DFT results

1. Cu3POSe3 (space group Cm), Cr on Cu's site, site 4b at 0.17 0.28 0.59: r2SCAN with HSE06 band edges E(+1/0) - E_VBM 0.61 eV, E_CBM - E(+1/0) 0.66 eV
2. Ta5Te (space group P4/mmm), no spin: r2SCAN meta-GGA volume per atom 25.1 Å3/atom
3. Ba2SrCu3As3 (space group R32), under uniaxial strain of +0.5% in the [11-20] direction: DFT (PBEsol) density of states N(E) averaged over approximately EF ± 0.4 eV 0.294 states/eV per atom, strain energy per atom 0.193 meV atom⁻¹, tension-positive uniaxial stress 0.568 GPa
4. ZnV2O4 (space group P1): r2SCAN+U bandgap pressure coefficient αP -10.7 meV/GPa, computed band gap volume deformation potential 2.02 eV, computed logarithmic volume derivative of the minimum direct bandgap 1.62 eV, logarithmic volume derivative of the magnetic moment 0.24, bulk modulus B 190 GPa
5. (0001) Ta3Au2C2 surface (space group R-3m): RPBE DFT-RPBE adsorption energy E_ads of H 0.25 eV
6. TiAuSn (space group P63mc), 119Sn Mössbauer resonance: r2SCAN meta-GGA Sn isomer shift δ (vs. CaSnO3 or SnO2) 1.55 mm/s, tin quadrupole splitting Δ -0.74 mm/s, Vzz(Sn) 8.92 ×10²¹ V/m², EFG asymmetry (Sn) 0.01
7. Ba2Ga6O11 (space group Pnnm), Si on Ga's site, site 8h at 0.11 0.29 0.21: DD-RSH-CAM E(+1/0) - E_VBM 6.24 eV, E_CBM - E(+1/0) 0.03 eV
8. MgZr2Al2 (space group P4/mbm): r2SCAN meta-GGA hyperbolic window width 0.00 eV, ⟨ε2^inter⟩ (800–2500 nm) 39
9. Rb6AlP3 (space group P21/m): r2SCAN+rVV10 splitting of the top two valence bands 0.12 eV
10. ordered Mg0.25Zn0.75Te (space group P-43m): r2SCAN+rVV10 ρ_calc 5.16 g/cm3, formation energy with respect to competing phases 17 meV atom⁻¹, E_coh 2.75 eV per atom
11. ordered Hf0.5Zr0.5Au4 (space group P4/m): HSE06 hybrid DFT wavenumber of the lowest-lying optical phonon at the Brillouin zone centre (negative if imaginary) 53.37 cm-1
12. MnPO4 (space group P-1): r2SCAN+U bandgap pressure coefficient αP 12.6 meV/GPa, computed band gap volume deformation potential -0.57 eV, computed logarithmic volume derivative of the minimum direct bandgap -1.53 eV, logarithmic volume derivative of the magnetic moment 0.06, bulk modulus B 45.7 GPa
13. CsNaReS4 (space group P21/m): r2SCAN+rVV10 volume per atom 27.8 Å3/atom
14. a-Si19.1Al14.5Ca7.9O39.8N18.7: r2SCAN with HSE06's shift (remark: a learned potential made the glass) computed optical gap E_opt from Tauc extrapolation 5.152 eV, refractive index at 633 nm 1.760
15. Pd9AlSn2 (space group P4/mmm): r2SCAN meta-GGA Pd 4d partial density of states at the Fermi level per eV per Pd atom 0.61, Al 3p partial density of states at the Fermi level per eV per Al atom 0.16, Sn 5s partial density of states at the Fermi level per eV per Sn atom 0.12, Sn 5p partial density of states at the Fermi level per eV per Sn atom 0.23
16. In2TaNb2S6 (space group R32): r2SCAN+rVV10 ⟨ε2^inter⟩ (800–2500 nm) 3.5
17. ordered PbS0.25Se0.5Te0.25 (space group P4/mmm): r2SCAN meta-GGA volume per atom 30.2 Å3/atom
18. La2Ni3PdSb4 (space group P-4m2): r2SCAN meta-GGA density of states at the Fermi level with spin-orbit coupling 0.39 per eV per atom
19. Pb4Hf2Sb2O13 (space group Imm2): r2SCAN meta-GGA ΔEf -2.16 eV per atom
20. TlRe3Se4Cl2 (space group P-1): r2SCAN + spin-orbit coupling spin splitting ΔEVB 0.00 meV, coefficient α of the SOC-induced valence-band spin splitting 0.00 eV Å, CB spin splitting 0.00 meV, conduction-band spin-splitting coefficient α 0.00 eV Å
21. alpha-CaSiN2: revPBE ΔEf -1.05 eV per atom
22. Rh5PdGa4 (space group P4/mmm): r2SCAN meta-GGA nearest-neighbour Rh–Ga distance 2.50 Å, nearest-neighbour Rh–Pd distance 2.79 Å
23. fluorite-type PtAl2: SCAN density of states N(E) averaged over approximately EF ± 0.2 eV 0.372 states/eV per atom, mean Fermi speed 10.46 10⁵ m/s
24. LaCoAl4 (space group Pmma): HSE06 + spin-orbit coupling intrinsic Seebeck coefficient at room temperature with DOS scattering 35 μV/K, intrinsic Seebeck coefficient at 600 K with DOS scattering 47 μV/K, intrinsic Seebeck coefficient at 900 K with DOS scattering 54 μV/K
25. SrPdCuZn2 (space group Imm2): r2SCAN meta-GGA shear modulus 14.7 GPa, Young's modulus E 41.1 GPa, Poisson ratio (ν) 0.40, ρ_calc 6.69 g/cm3, bulk modulus B 68.5 GPa, Ranganathan–Ostoja-Starzewski anisotropy index 0.95
26. TiCoNiAl (space group Pmmm): HISS density of states N(E) averaged over approximately EF ± 0.2 eV 0.409 states/eV per atom, mean Fermi speed 5.131 10⁵ m/s
27. Y3Lu3Ta2O14 (space group C2): DFT (PBEsol) ΔEf -3.49 eV per atom
28. ZnInVCl6 (space group C2): r2SCAN+U+rVV10 V magnetic moment 1.77 μ_B
29. SiO2(01-11) (P3221) covered by Au(110) (Fm-3m): r2SCAN+rVV10 shortest film–substrate distance 2.12 Å
30. Zr3Fe2Co (space group Cmmm): r2SCAN meta-GGA magnetic moment 0.31 μB per atom
31. TiNb3S4Se4 (space group P3m1), P = 3 GPa: HSE06+D3(BJ) magnetic moment 0.22 μB per atom
32. Mo3Re2C (space group P4132): r2SCAN meta-GGA density of states at the Fermi level 0.80 per eV per atom